First-principles data

- CuScSn2Se5 (space group Cmc21), 119Sn Mössbauer spectrum: r2SCAN+rVV10 mean isomer shift against CaSnO3 or SnO2 3.05 mm/s
- KMg2BiSe (space group Pnma, #62): HSE06+D3 volume 26 Å³ per atom
- LuRh2(111) on Au(111), fit 2: r2SCAN+rVV10 work of separation 3.41 J/m², shortest distance across 2.66 Å, contact potential -1.40 eV
- Sr2LaTaN4 (space group Pmn2_1, #31): r2SCAN mean on site force constant (Sr) 128 N/m, mean on site force constant (La) 174 N/m, mean on site force constant (Ta) 583 N/m, mean on site force constant (N) 194 N/m
- CH2N5Rb (space group Pnma, #62): r2SCAN+rVV10 shifted to the HSE06 gap onset of direct absorption at 1 per μm 5.59 eV, calculated onset above band gap 0.05 eV, onset of direct absorption at 10 per μm 5.65 eV, direct absorption at 589 nm 0.00 per μm, efficiency of an ideal solar cell 0.5 μm thick by direct absorption 0.0 %
- W2NiPt (space group Pmmm, #47): PBEsol volume 14 Å³ per atom
- Fr2NaNpCl6 (space group Fm-3m, #225): r2SCAN+U field gradient Vzz (Cl) 2.87 ×10²¹ V/m², field gradient's asymmetry (Cl) 0.07, quadrupole coupling size (Cl) 5.67 MHz, highest NQR line (Cl) 2.84 MHz
- C9H11NO5 (space group P2_1, #4): r2SCAN+rVV10 energy above hull 261 meV/atom, cohesive energy 4.78 eV/atom, density 1.61 g/cm³
- WCrFeAl (space group F-43m, #216): r2SCAN interband ε2 (3 eV) 30, interband ε2 (5 eV) 9.6
- Co5Ni3 (space group Cmmm): r2SCAN unscreened plasma energy of free electrons 6.82 eV, least unscreened plasma energy over polarisations 6.73 eV, lowest plasmon 11.98 eV, plasmonic quality −ε1/ε2 at 633 nm 0.46, sunlight absorbed by an opaque piece 29 %, daylight through a 10 nm film 20 %
- Sr3V2O8 (space group R-3m, #166): HSE06 energy of formation -3.0 eV per atom
- V6Mn5Ru (space group Immm, #71): r2SCAN calculated band gap 0.0 eV